r2SCAN meta-GGA gives Ce3AlVS7 (No. 173) (temp. 300 K) a frequency at which the normalised accumulated lattice thermal conductivity reaches 50% of 38 cm⁻¹ and a frequency at which the normalised accumulated lattice thermal conductivity reaches 90% of 123 cm⁻¹.

r²SCAN+U gives AgMnV2O7 (No. 5) (temp. 300 K) a frequency at which the normalised accumulated lattice thermal conductivity reaches 50% of 94 cm⁻¹ and a frequency at which the normalised accumulated lattice thermal conductivity reaches 90% of 419 cm⁻¹.

r²SCAN+rVV10 gives LaMg3As3 (No. 148) (temp. 600 K) a frequency at which the normalised accumulated lattice thermal conductivity reaches 50% of 45 cm⁻¹ and a frequency at which the normalised accumulated lattice thermal conductivity reaches 90% of 93 cm⁻¹.

r2SCAN meta-GGA gives CsVN2 (No. 227) (temp. 600 K) a frequency at which the normalised accumulated lattice thermal conductivity reaches 50% of 219 cm⁻¹ and a frequency at which the normalised accumulated lattice thermal conductivity reaches 90% of 450 cm⁻¹.

r²SCAN+U predicts that Sr2CoSi2O7 (No. 113) (temp. 600 K) has a frequency at which the normalised accumulated lattice thermal conductivity reaches 50% of 49 cm⁻¹ and a frequency at which the normalised accumulated lattice thermal conductivity reaches 90% of 225 cm⁻¹.

r2SCAN meta-GGA predicts that N-melilite (Y2Si3O3N4) (temp. 600 K) has a frequency at which the normalised accumulated lattice thermal conductivity reaches 50% of 79 cm⁻¹ and a frequency at which the normalised accumulated lattice thermal conductivity reaches 90% of 573 cm⁻¹.

r²SCAN+U+rVV10 gives CrOCl (No. 59) (temp. 300 K) a frequency at which the normalised accumulated lattice thermal conductivity reaches 50% of 86 cm⁻¹ and a frequency at which the normalised accumulated lattice thermal conductivity reaches 90% of 247 cm⁻¹.

r2SCAN meta-GGA gives NaY3SiS7 (P63) (at 600 K) a frequency at which the normalised accumulated lattice thermal conductivity reaches 50% of 47 cm⁻¹ and a frequency at which the normalised accumulated lattice thermal conductivity reaches 90% of 140 cm⁻¹.

r2SCAN meta-GGA gives Ti3VN4 (No. 221) (temp. 600 K) a frequency at which the normalised accumulated lattice thermal conductivity reaches 50% of 148 cm⁻¹ and a frequency at which the normalised accumulated lattice thermal conductivity reaches 90% of 198 cm⁻¹.

r²SCAN+rVV10 predicts that PdTe2O5 (No. 15) (temp. 300 K) has a frequency at which the normalised accumulated lattice thermal conductivity reaches 50% of 47 cm⁻¹ and a frequency at which the normalised accumulated lattice thermal conductivity reaches 90% of 196 cm⁻¹.

r²SCAN+rVV10 gives InAl2As3 (Cc) (at 300 K) a frequency at which the normalised accumulated lattice thermal conductivity reaches 50% of 41 cm⁻¹ and a frequency at which the normalised accumulated lattice thermal conductivity reaches 90% of 105 cm⁻¹.

r2SCAN meta-GGA gives Sr6YAl(BO3)6 (No. 148) (temp. 600 K) a frequency at which the normalised accumulated lattice thermal conductivity reaches 50% of 57 cm⁻¹ and a frequency at which the normalised accumulated lattice thermal conductivity reaches 90% of 155 cm⁻¹.

r2SCAN meta-GGA predicts that NZP-type KHf2(PO4)3 (temp. 300 K) has a frequency at which the normalised accumulated lattice thermal conductivity reaches 50% of 62 cm⁻¹ and a frequency at which the normalised accumulated lattice thermal conductivity reaches 90% of 205 cm⁻¹.

r2SCAN meta-GGA gives Sr3AlO4F (I4/mcm) (at 300 K) a frequency at which the normalised accumulated lattice thermal conductivity reaches 50% of 86 cm⁻¹ and a frequency at which the normalised accumulated lattice thermal conductivity reaches 90% of 386 cm⁻¹.

r2SCAN meta-GGA predicts that L10 MnPd (No. 123) (temp. 300 K) has a frequency at which the normalised accumulated lattice thermal conductivity reaches 50% of 107 cm⁻¹ and a frequency at which the normalised accumulated lattice thermal conductivity reaches 90% of 178 cm⁻¹.

r2SCAN meta-GGA gives Ce3Cu3Sb4 (I-43d) (at 600 K) a frequency at which the normalised accumulated lattice thermal conductivity reaches 50% of 47 cm⁻¹ and a frequency at which the normalised accumulated lattice thermal conductivity reaches 90% of 111 cm⁻¹.